| Crystal | Symmetry | Method | Remark | Result |
|---|---|---|---|---|
| indium iridium oxide (In₆IrO₁₂) | R-3 | r2SCAN shifted to the HSE06 gap | - | calculated energy difference ΔE (absorption onset minus band gap) 0.07 eV; direct-transition absorption onset at α = 10 × 10⁴ cm⁻¹ 2.20 eV; 589 nm absorption coefficient due to k-conserving transitions 7.2 per μm; photovoltaic efficiency limit of a 0.5 μm film from direct optical transitions 21.7 % |
| Fm-3m PrH2(111) on R-3m KPrTe2(10-14) | - | r2SCAN+rVV10 | this method failed a lab check: work of separation | interface separation energy 0.679 J m⁻² |
| intermetallic Ag₄Zn₅Sn | Immm | r²SCAN | - | real part ε_1 of the complex permittivity for 633 nm light -17; optical dielectric constant (imaginary part, 633 nm) 12 |
| Ca2NiPoO6 | P21/c | r2SCAN+U | - | conduction-band effective mass 0.75 m0 |